Within r2SCAN+rVV10, AsGa3SeTe2 [Cm] is found to have an effective hole mass parallel to b of 0.22 mₑ, an effective mass of holes at 21° to the ab-plane normal of 0.82 mₑ and a hole mass m_h at 5 degrees from [10−1] of 7.6 mₑ. A Hf dopant on a Lu site in cubic Lu2O3 (8a site at x = 0, y = 0, z = 0, growth conditions giving the lowest defect formation energy) was studied in r2SCAN with HSE06 band edges (remark: further charges may be stable), where its energy of formation for net charge +1 with the electron chemical potential at the VBM equals -4.49 eV and its energy of formation for net charge -1 with the electron chemical potential at the VBM equals 5.98 eV. Within HSE, Al3Cu2PdZr3 [P31m] is found to have an average DOS within approximately ±0.4 eV of the Fermi level of 0.411 states/eV per atom. Within r2SCAN shifted to the HSE06 gap with spin–orbit coupling, BiCaRb [P4/nmm] is found to have a calculated absorption onset relative to the band gap of 0.15 eV, a direct absorption edge (α = 10 μm⁻¹) of 2.02 eV, an α at 589 nm (direct transitions only) of 12 per μm and an ideal solar cell efficiency η (thickness L = 0.5 μm, direct absorption) of 28.4 %.